DFT results

r2SCAN+rVV10 run on C8H7Br2NO [P21/c] finished: nearest-neighbour bond length d(H–N) = 1.01 Å, nearest-neighbour bond length d(C–H) = 1.08 Å, nearest-neighbour bond length d(C–O) = 1.24 Å, nearest-neighbour bond length d(C–N) = 1.34 Å, nearest-neighbour spacing d(C–C) = 1.37 Å, nearest-neighbour bond length d(C–Br) = 1.89 Å
r2SCAN+rVV10 run on KSbS2 (22-1) [C2/c] finished: surface formation energy = 0.3 J/m²
r²SCAN run on K3NaW2O8 [C2/c] finished: ratio of bulk modulus to shear modulus = 1.77, compressional wave velocity = 3.47 km/s, shear sound velocity = 1.97 km/s, average speed of sound = 2.19 km/s, Debye temperature = 253 K, κ_ph,min = 0.62 W m⁻¹ K⁻¹
r²SCAN run on KIn3O2F6 [P-3m1] finished: In NQCC (absolute value) = 363 MHz, In NQR frequency ν_NQR (highest line) = 60.3 MHz, V_zz(O) = -5.90 ×10²¹ V/m², O quadrupolar asymmetry parameter η_Q = 0.00, O NQCC (absolute value) = 3.65 MHz, O NQR frequency ν_NQR (highest line) = 1.10 MHz
r2SCAN+rVV10 run on Cs2Ag2TiS4 [P42/mcm] finished: one-dimensional r.m.s. amplitude of vibration of cesium atoms at 0 K = 0.048 Å, one-dimensional r.m.s. amplitude of vibration of silver atoms at 0 K = 0.051 Å, one-dimensional r.m.s. amplitude of vibration of titanium atoms at 0 K = 0.044 Å, one-dimensional r.m.s. amplitude of vibration of sulfur atoms at 0 K = 0.056 Å
r²SCAN run on Cu4Ga3AlSe8 [P1] finished: highest polar LO phonon frequency = 363 1/cm
r²SCAN run on Y3Sc2SiTe5 [C2/m], (010) in-plane biaxial strain of +0.8% finished: distance from silicon to the furthest atom in its first coordination sphere = 2.991 Å, relative change in the (010) interplanar spacing = -0.249 %
HSE run on Y3Au2Ga [P4/mmm], under uniaxial strain of +1.5% in the [100] direction finished: lowest optical-branch frequency at the BZ center (negative for an imaginary mode) = 46.58 1/cm
r2SCAN+rVV10 run on amorphous Zr86Bi9Ti5 oxide (remark: a learned potential made the glass; this method failed its lab check; its conductivities tend to be low) finished: thermal conductivity (Allen-Feldman, 100 K) = 0.464 W m⁻¹ K⁻¹, thermal conductivity (Allen-Feldman, 150 K) = 0.667 W m⁻¹ K⁻¹, thermal conductivity (Allen-Feldman, 200 K) = 0.811 W m⁻¹ K⁻¹, thermal conductivity (Allen-Feldman, 250 K) = 0.911 W m⁻¹ K⁻¹, thermal conductivity (Allen-Feldman, 400 K) = 1.07 W m⁻¹ K⁻¹, thermal conductivity (Allen-Feldman, 500 K) = 1.11 W m⁻¹ K⁻¹
PBEsol+D3(BJ) run on Rb2LiTlCl6 [Fm-3m] finished: mean electronic dielectric constant ε_∞ = 3.363, n_∞ (orientational average) = 1.834, birefringence n_∥ − n_⊥ relative to the optic axis = 0.000
r2SCAN+rVV10 run on amorphous Hf89Ta11 oxide (remark: a learned potential made the glass) finished: average Hf Born effective charge Z* = 5.07 e, average O Born effective charge Z* = -2.50 e, average Ta Born effective charge Z* = 5.84 e
SevenNet-0 (machine-learned potential) run on Bi3O4Br [P4/mmm] finished: lowest optical-branch frequency at the BZ center (negative for an imaginary mode) = 41.69 1/cm